DFT results

Q: What does TM give for La3CuN (space group P4/mmm) (remark: doubtful)?
A: The electronic density of states near the Fermi level (within about 0.2 eV) is 0.829 states/eV per atom.

Task: estimate the r²SCAN result for V2Ru5P (space group Pbam).
Answer: formation energy -0.42 eV atom⁻¹

Q: What does r²SCAN give for Hf4GaGeB2 (space group P-6m2)?
A: The compression modulus is 124 GPa.

Task: estimate the r²SCAN result for Au8 Ba3 Sn3 (space group #12).
Answer: D(E_F) with spin-orbit interaction 0.42 per eV per atom

Task: estimate the r2SCAN+rVV10 shifted to the HSE06 gap result for Ca1 Cl8 Li2 Ru1 (space group #2).
Answer: calculated onset energy in excess of the band gap E_g 0.12 eV, lowest photon energy with direct absorption coefficient α_dir ≥ 10 μm⁻¹ 2.91 eV, direct optical absorption coefficient α at λ = 589 nm 2.4 per μm and limiting efficiency of a 0.5-micrometre-thick solar cell based on the direct absorption spectrum 16.8 %

Task: estimate the r2SCAN + spin-orbit coupling result for holes in LiBeAs (space group P4/nmm).
Answer: Seebeck coefficient at 600 K and a carrier concentration of 1e+18 cm⁻³ 617 μV K⁻¹, Seebeck coefficient at 600 K and a carrier concentration of 1e+19 cm⁻³ 420 μV K⁻¹, Seebeck coefficient at 600 K and a carrier concentration of 1e+20 cm⁻³ 230 μV K⁻¹ and Seebeck coefficient at 600 K and a carrier concentration of 1e+21 cm⁻³ 76 μV K⁻¹

Q: What does r²SCAN give for Au3 Ca2 Si4 Zn1 (space group #115)?
A: The 450 nm reflectance is 48 %, the 550 nm reflectance is 44 %, the 633 nm reflectance is 44 % and the 650 nm reflectance is 43 %.

Task: estimate the GGA-PBEsol result for YMgPd6 (space group P4/mmm).
Answer: compression modulus 148 GPa

Task: estimate the r²SCAN result for Cu2 Se2 Si1 Te2 Zn1 (space group #42).
Answer: frequency of the highest polar LO mode 381 cm⁻¹

Q: What does Boltzmann equation in the hybrid HSE06 give for SrCu2O2 (space group I41/amd) (temperature: 300)?
A: The direction-averaged lattice thermal conductivity κ_lat at 300 K from the HSE06 phonon BTE is 2.29 W/m·K, the lowest principal lattice thermal conductivity (LTC) at 300 K from an HSE06 phonon BTE calculation is 2.21 W/m·K, the ratio of maximum to minimum directional lattice thermal conductivity at 300 K from the Boltzmann transport equation with HSE06 is 1.10, the mean relative phonon linewidth at 300 K (BTE, HSE06) is 7.62 % and the coherence (tunnelling) conductivity normalised to total κ_L at 300 K (HSE06 + BTE) is 15.46 %.

Task: estimate the r2SCAN + spin-orbit coupling result for AgCu2SiF8 (space group P-1).
Answer: m_L(Cu) with the spin axis along [0.90 1 −0.89] 0.014 μ_B and m_L(Cu) with the spin axis along [−0.10 1 0.55] 0.051 μ_B

Task: estimate the HSE result for As2 Mg3 (space group #137).
Answer: calculated direct band gap 1.91 eV and calculated fundamental gap including spin–orbit effects 1.82 eV
In experiments on As2 Mg3 (cubic, Ia-3), the band gap is 2.6 eV.

Q: What does r²SCAN give for Cu1 Ni2 Sc3 (space group #123)?
A: The Im ε_inter at ħω = 3 eV is 9.1 and the Im ε_inter at ħω = 5 eV is 9.2.

Q: What does rVV10 give for Al2 Ga2 S1 Te5 (space group #8)?
A: The mixing energy relative to GaAlS3 and GaAlTe3 in the Cmc21 structure is 29.04 meV per atom.

Task: estimate the perturbation theory (r2SCAN) result for O3 Sn2 Sr1 (space group #14) (temperature: 600, bands: hse06, carriers: holes, doping: 19).
Answer: AMSET input high-frequency relative permittivity 5.1

Q: What does r²SCAN give for Co4 Cu1 Ga1 Se8 (space group #216) (calculated at 600 K)?
A: The cubic anharmonic force as a percentage of the harmonic force at classical thermal displacements is 21, the percent of heat-carrying phonon scattering due to four-phonon processes is 7 and the wave-like tunneling share of κ_L in percent is 5.

Task: estimate the r2SCAN+U result for the (001) surface of Ca2CrTaO6 (space group P21/c) (ending in Ca2O2 over 2 O, from the bulk band edges).
Answer: CBM depth below vacuum 0.89 eV

Task: estimate the r2SCAN+rVV10 result for α-Tl (0001) deposited on rhombohedral MoS2 (0001) (remark: this method failed a lab check: work of separation).
Answer: work of separation 0.52 J/m2

Task: estimate the HSE result for Cl3 Er1 (space group #12) (remark: 4f levels left out).
Answer: calculated E_g 6.26 eV

Q: What does r²SCAN give for KMg(SO4)2 (space group P-1)?
A: The E_hull is 70 meV per atom, the cohesive energy of the solid is 4.43 eV atom⁻¹ and the density is 2.60 g/cc.

Task: estimate the r²SCAN result for a neutral Ca vacancy defect in Ca1 Pb2 Te3 (space group #164) (24-atom cell, μ_i = μ_i(pure element)).
Answer: energy of formation 5.12 eV

Q: What does sX-LDA give for W3S2Se4 (space group P3m1) (+1.5% uniaxial strain along [11-20], other dimensions held)?
A: The calculated smallest direct gap is 0.961 eV.

Q: What does r²SCAN give for Au2 Ba5 Ga2 (space group #64)?
A: The D(E_F) with spin-orbit interaction is 0.78 per eV per atom.

Task: estimate the r²SCAN result for As2 Ir2 Sr1 (space group #139).
Answer: D(E_F) with spin-orbit interaction 0.43 per eV per atom

Task: estimate the r2SCAN+U+rVV10 result for Br2 Ti1 (space group #164).
Answer: m_e* (∥ ab) 3.2 m0

Task: estimate the r2SCAN+U result for Cl2 F2 Fe1 Rb2 (space group #12).
Answer: net magnetic moment μ 0.57 μ_B/atom

Q: What does r2SCAN+rVV10 give for cubic PbTe (110) deposited on cubic Si (110), coincidence cell 2?
A: The work of separation is 1.20 J/m2, the shortest interatomic distance across the interface is 2.56 Å and the interface dipole Δ is -0.643 eV.

Q: What does r2SCAN+rVV10 give for the (132) surface of ZnBe2S3 (space group Fdd2)?
A: The γ_surf is 0.78 J/m2.

Q: What does r2SCAN+rVV10 give for C6H8N2 (space group #14)?
A: The E_hull is 167 meV per atom, the cohesive energy of the solid is 4.71 eV atom⁻¹ and the density is 1.29 g/cc.

Task: estimate the r2SCAN with HSE06 band edges result for La on the Y site in xenotime YPO4 (in the growth regime where the defect forms most readily).
Answer: defect formation energy of the 0 charge state for E_F at the valence band edge 0.61 eV and defect formation energy of the -1 charge state for E_F at the valence band edge 8.56 eV

Task: estimate the r²SCAN result for Co1 Fe6 Ti1 (space group #139).
Answer: formation energy -0.11 eV atom⁻¹

Task: estimate the r²SCAN result for Cu3 Sc1 Te4 Zn1 (space group #215).
Answer: net magnetic moment μ 0.00 μ_B/atom